DFT results

Ni2PdPtGe2 [P4mm] by r2SCAN meta-GGA -> E_f -0.41 eV per atom
Hf5ZnIn3 [P63/mcm] by r2SCAN meta-GGA -> theoretical Eg 0.00 eV
NaSrIrH6 [F-43m] by r2SCAN meta-GGA -> volume per atom 11.5 Å^3/atom
BiInAl2S6 [C2/c] by r2SCAN + spin-orbit coupling -> undoped Seebeck coefficient at 900 K -198 μV K⁻¹
C9H10N2O [P-1] by r2SCAN+rVV10 -> EFG Vzz (O) 16.3 ×10²¹ V/m², η of the EFG at O 0.90, absolute value of the nuclear quadrupole coupling constant of oxygen 10.1 MHz, max. NQR freq. (O) 2.72 MHz
CaRuCoO6 [P-31m], lattice parameters set to SrRuCoO6 values by GGA-PBEsol -> magnetization M 0.19 μB per atom
vacancy-ordered double perovskite Cs2PtCl6, (111) surface, terminated by Cs over 3 Cl by r2SCAN+rVV10 -> vertical relaxation of surface cesium (negative towards the centre of the slab) -0.05 Å
La2Pt3InSi4 [P-4m2] by r2SCAN meta-GGA -> resistivity–mean free path product along the worst axis 52.9 ×10⁻¹⁶ Ω m²
P6/mmm SrAg5(0001)/P4/mmm SrNb4O6(001) interface by r2SCAN+rVV10 -> ideal work of separation (W_sep) 1.33 J/m^2, minimum interfacial distance 2.55 Å, work function difference (SrAg5 minus SrNb4O6) 0.62 eV
PbCdMn2F8 [Cmmm] by r2SCAN+U -> ΔE to next VB (same spin) 0.02 eV
NH4MgBr3 [P63] by r2SCAN+rVV10 -> hole effective mass mh* in the (001) plane 2.7 m_e, hole effective mass along c 3.3 m_e
I4/mmm In(101)/P-4m2 AlInAs2(112) [zincblende (110)] interface by r2SCAN+rVV10 (remark: this method failed a lab check: work of separation) -> ideal work of separation (W_sep) 0.72 J/m^2
In3Al3NP5 [P3m1], under an applied pressure of 3 GPa by HSE06 hybrid DFT -> volume per atom 20.5 Å^3/atom
CdSiAsP [I212121], point defect As_{Si} by HSE06 hybrid DFT -> (+/0) thermodynamic transition level above the valence band edge 1.35 eV, (+/0) thermodynamic transition level below the conduction band edge 0.50 eV, (0/-) thermodynamic transition level above the valence band edge 1.59 eV, (0/-) thermodynamic transition level below the conduction band edge 0.26 eV
ZrRu on top of 3C-SiC(110) by r2SCAN with HSE06 band edges (remark: this method failed its lab check) -> ΦBn 0.36 eV, ΦBp 1.87 eV
ZrPdZn2 [P21/m] by r2SCAN meta-GGA -> interband imaginary permittivity ε″ at 3 eV 11, interband imaginary permittivity ε″ at 5 eV 8.1